[HSE06+D3] In₂Te₃ (diindium tritelluride) [Cmc2₁]: maximum first-shell bond length around tellurium = 3.066 Å